HSE06 hybrid DFT run on PtLa4SeS2 (space group Imma), Imma order with 62% unlike pairs finished: calculated bandgap = 0.0 eV
r2SCAN meta-GGA run on Pt5SiAs (space group P4/mmm) finished: calculated bandgap = 0.0 eV
HSE06 hybrid DFT run on C12H6N2S4 (space group P2_1/c) finished: calculated bandgap = 2.4 eV
HSE06 hybrid DFT run on Pd3Ni (space group I4/mmm) finished: calculated bandgap = 0.0 eV
HSE06 hybrid DFT run on In4AuCuSc6 (space group I4/mmm) finished: calculated bandgap = 0.0 eV
HSE06 hybrid DFT run on KRbS (space group Pnma) finished: calculated bandgap = 3.3 eV
r2SCAN meta-GGA run on Rh5NiTa6 (space group Immm) finished: calculated bandgap = 0.0 eV
HSE06 hybrid DFT run on MnHBr4 (space group P-1) finished: calculated bandgap = 1.4 eV
HSE06 hybrid DFT run on AgK5O2S (space group P4/mmm) finished: calculated bandgap = 2.9 eV
HSE06 hybrid DFT run on Pd3SbO8 (space group R-3m) finished: calculated bandgap = 0.0 eV
N12 run on Cu2ZnGeTe4 (space group I-42m), +0.5% biaxial strain in the (110) plane finished: calculated bandgap = 0.0 eV
HSE06 hybrid DFT run on Am2PoO2 (space group I4/mmm) finished: calculated bandgap = 0.2 eV
HSE06 hybrid DFT run on Ba4Ge2O (space group P2_1/m) finished: calculated bandgap = 0.0 eV
r2SCAN meta-GGA run on Al3Au3Sr (space group P2_1/m) finished: calculated bandgap = 0.0 eV
DFT (PBEsol) run on VTiCdO4 (space group Cm), on the lattice of MnTiVO4 finished: calculated bandgap = 0.0 eV
r2SCAN meta-GGA run on anatase HfO2 finished: calculated bandgap = 5.0 eV; vs experiment: HfO2 (phase not stated): band gap = 5.6 eV